Pb2BiF11 (Ibam) by r²SCAN -> enthalpy of formation -2.2 eV per atom
SrIn2Te2Se2 (Cccm) by r2SCAN+rVV10 shifted to the HSE06 gap -> theoretical absorption onset relative to the band gap 0.53 eV, direct absorption edge (α = 10 μm⁻¹) 2.87 eV, absorption coefficient at 589 nm from direct transitions 0.00 per μm, limiting efficiency of a 0.5-micrometre-thick solar cell based on the direct absorption spectrum 7.1 %
CrVO4 (C2/m) by r2SCAN+U -> C11 319 GPa, C12 107 GPa, C13 89.5 GPa, C22 351 GPa, C23 85.4 GPa, C33 234 GPa
Pt5In (Cmmm) by r2SCAN+D3(BJ)+SOC (remark: doubtful: it includes the strain energy of another functional's geometry) -> enthalpy of formation -0.3 eV per atom